Computed values

1. BiCdSe<sub>2</sub>I (C2/m, No. 12): r²SCAN+rVV10 mass per unit volume 6.91 g cm⁻³, energy above the convex hull of competing phases 3 meV/atom, atomisation energy per atom 2.73 eV per atom
2. LaRuGe (P4/nmm, No. 129): r²SCAN mass per unit volume 7.80 g cm⁻³, energy above the convex hull of competing phases -23 meV/atom, atomisation energy per atom 5.45 eV per atom, DOS at the Fermi level 0.81 per eV per atom
3. Cs<sub>4</sub>PdPb<sub>4</sub>Te (C2/m, No. 12): r²SCAN+rVV10 mass per unit volume 6.30 g cm⁻³, energy above the convex hull of competing phases 11 meV/atom, atomisation energy per atom 2.86 eV per atom, DOS at the Fermi level 0.17 per eV per atom
4. Rb3Zr2Cl9 (R-3c): r²SCAN+rVV10 mass per unit volume 3.25 g cm⁻³, energy above the convex hull of competing phases 12 meV/atom, atomisation energy per atom 4.14 eV per atom